First-principles data

* monoclinic Au6Al2Ge (C2/m, #12): r²SCAN PDOS(EF) of gold 5d orbitals per eV per atom of Au 0.079, PDOS(EF) of aluminum 3p orbitals per eV per atom of Al 0.36, PDOS(EF) of germanium 4s orbitals per eV per atom of Ge 0.053, PDOS(EF) of germanium 4p orbitals per eV per atom of Ge 0.40
* orthorhombic SrPtGa2Ge (Imm2, #44): r²SCAN PDOS(EF) of strontium 4d orbitals per eV per atom of Sr 0.33, PDOS(EF) of platinum 5d orbitals per eV per atom of Pt 0.31, PDOS(EF) of gallium 4s orbitals per eV per atom of Ga 0.049, PDOS(EF) of gallium 4p orbitals per eV per atom of Ga 0.23, PDOS(EF) of germanium 4s orbitals per eV per atom of Ge 0.034, PDOS(EF) of germanium 4p orbitals per eV per atom of Ge 0.32
* hexagonal Mg6RhSn2 (P-62m, #189): r²SCAN PDOS(EF) of rhodium 4d orbitals per eV per atom of Rh 0.32, PDOS(EF) of tin 5s orbitals per eV per atom of Sn 0.037, PDOS(EF) of tin 5p orbitals per eV per atom of Sn 0.67
* tetragonal MgHf2ZrN (P4/mmm, #123): r²SCAN PDOS(EF) of hafnium 5d orbitals per eV per atom of Hf 0.71, PDOS(EF) of zirconium 4d orbitals per eV per atom of Zr 0.96, PDOS(EF) of nitrogen 2p orbitals per eV per atom of N 0.11